{"formula": "Np2H4S", "sg": "R-3m", "xc": "DFT-r2SCAN", "V/N [Å3/atom]": 12.9}
{"formula": "mercurous tungstate", "sg": "C2/c", "xc": "r2SCAN+U", "K0 [GPa]": 65}
{"formula": "GaAlP2", "sg": "R3m", "xc": "DFT-r2SCAN", "Vzz(Ga) [×10²¹ V/m²]": 0.194, "EFG asymmetry (Ga)": 0.00, "modulus of the gallium nuclear quadrupole coupling e²Qq/h [MHz]": 0.804, "highest ν_NQR(Ga) [MHz]": 0.402, "Vzz(Al) [×10²¹ V/m²]": 0.00}
{"formula": "Ti-Bi compound Ti2Bi", "sg": "Cmcm", "xc": "DFT-r2SCAN", "Ti 3d contribution to N(EF) in states per eV per Ti atom": 1.01, "Bi 6s contribution to N(EF) in states per eV per Bi atom": 0.027, "Bi 6p contribution to N(EF) in states per eV per Bi atom": 0.098}
{"formula": "TeSe2", "sg": "C2", "case": "ultrathin sheet, 5 layers", "xc": "GW (G0W0@r2SCAN)", "theoretical bandgap [eV]": 1.84}
{"formula": "Tl2Bi2USe6", "sg": "C2/m", "xc": "r2SCAN+rVV10", "energy above hull (E_hull) [meV atom⁻¹]": 20, "cohesive energy [eV per atom]": 3.67, "ρ [g/cm^3]": 7.34, "spin-orbit-corrected formation energy per atom [eV per atom]": -0.681}
{"formula": "orthorhombic zinc monoantimonide", "sg": "Pbca", "xc": "DFT-r2SCAN", "ρ [g/cm^3]": 6.35, "formation energy ΔEcp relative to the most competing phases [meV atom⁻¹]": 1, "cohesive energy [eV per atom]": 2.08, "expt.": "density = 6.38 g/cm³"}
{"formula": "Ga2Te2S", "sg": "Imm2", "xc": "r2SCAN+rVV10", "Ga 4s orbital occupancy per atom": 1.1, "VBM-referenced center of mass of the occupied Ga 4s partial DOS [eV]": -7.01, "Ga 4p orbital occupancy per atom": 1.8, "Te 5s orbital occupancy per atom": 1.7, "VBM-referenced center of mass of the occupied Te 5s partial DOS [eV]": -10.78, "Te 5p orbital occupancy per atom": 4.2}
{"formula": "La2ScHfP4", "sg": "P2/m", "xc": "DFT-r2SCAN", "Vzz(Sc) [×10²¹ V/m²]": 0.44, "EFG asymmetry (Sc)": 0.58, "modulus of the scandium nuclear quadrupole coupling e²Qq/h [MHz]": 2.32, "highest ν_NQR(Sc) [MHz]": 0.480, "Vzz(Hf) [×10²¹ V/m²]": 2.75, "EFG asymmetry (Hf)": 0.89}
{"formula": "Na2PaPo3", "sg": "C2/m", "xc": "r2SCAN+rVV10 shifted to the HSE06 gap", "theoretical absorption threshold measured from the band-gap energy [eV]": 0.44, "optical absorption edge at 10 μm⁻¹ (direct transitions only) [eV]": 3.04, "589 nm absorption coefficient due to k-conserving transitions [per μm]": 0.68, "ideal PCE at 0.5 μm absorber thickness (direct transitions only) [%]": 11.0}
{"formula": "ordered In2.5Ga0.5Sn", "sg": "Pbam", "xc": "DFT-r2SCAN", "density of states at the Fermi energy [per eV per atom]": 0.47}
{"formula": "lithium manganese vanadium oxide (LiMnVO4)", "sg": "Cmcm", "xc": "spin-polarised G0W0@HSE06", "E(lowest unoccupied d) − E_CBM (G₀W₀/HSE06) [eV]": 0.00}
{"formula": "tungsten manganese antimonide (WMn4Sb4)", "sg": "I4/m", "xc": "DFT-r2SCAN", "V/N [Å3/atom]": 21.0}
{"formula": "Ag8Cd16Ga7AlS32", "sg": "Cm", "xc": "r2SCANh", "theoretical electronic band gap Eg with SOC included [eV]": 2.28, "ρ [g/cm^3]": 4.66, "formation energy ΔEcp relative to the most competing phases [meV atom⁻¹]": 0}
{"formula": "Y5AsSe5", "sg": "C2/m", "xc": "r2SCAN+rVV10", "unscreened Drude plasma energy [eV]": 3.73, "lowest unscreened intraband plasma energy over electric-field directions [eV]": 3.22, "lowest plasmon energy ħω_pl [eV]": 1.58, "width of the transparency window above the plasmon [eV]": 0.72, "solar absorptance of an opaque sample [%]": 63, "light transmittance τv of a 10 nm layer [%]": 85}
{"formula": "ekanite (Ca2ThSi8O20)", "xc": "DFT-r2SCAN", "maximum longitudinal piezoelectric modulus e [C m⁻²]": 0.00, "longitudinal piezoelectric d constant maximised over direction [pC/N]": 0.0, "max. shear d coefficient [pC/N]": 2.0, "absolute value of the hydrostatic piezoelectric modulus dh [pC/N]": 0.0, "highest longitudinal piezoelectric coefficient g [mV m/N]": 0.0, "maximum k_t² [%]": 0.0}